Simulation summary

Within r2SCAN meta-GGA, NbSiC2 (space group P3m1, #156) is found to have a mean atomic volume of 12.3 Å^3/atom. Within PBE+rVV10L, Al2MgSiO6 (space group P-6m2, #187) (under 3 GPa) is found to have a mean atomic volume of 9.5 Å^3/atom. La2Cu3Hg6Cd8 (space group R-3m) was studied in r2SCAN meta-GGA, where its mean atomic volume equals 21.2 Å^3/atom. Na2BaUOS4 (space group P4/mmm) was studied in r2SCAN meta-GGA, where its mean atomic volume equals 23.6 Å^3/atom. SnCuZr (space group P6_3mc, #186) was studied in r2SCAN meta-GGA, where its mean atomic volume equals 18.8 Å^3/atom. Within r2SCAN meta-GGA, TiNb2O6 (space group P42/mnm) is found to have a mean atomic volume of 11.3 Å^3/atom. Within r2SCAN meta-GGA, ZrOTe (space group P4/nmm) is found to have a mean atomic volume of 20.7 Å^3/atom. Within r2SCAN+rVV10, PbAgSF (space group P4/nmm, #129) is found to have a mean atomic volume of 18.6 Å^3/atom. Within r2SCAN meta-GGA, TlMnSe2 (space group P-3m1) is found to have a mean atomic volume of 24.1 Å^3/atom. TiMoSi (space group P3m1) was studied in PET-OMat-S (machine-learned potential), where its mean atomic volume equals 16.1 Å^3/atom. Within r2SCAN meta-GGA, Cd2AgPd (space group Fm-3m, #225) is found to have a mean atomic volume of 17.8 Å^3/atom. RuMg6Tb (space group P4mm, #99) was studied in r2SCAN meta-GGA, where its mean atomic volume equals 21.7 Å^3/atom.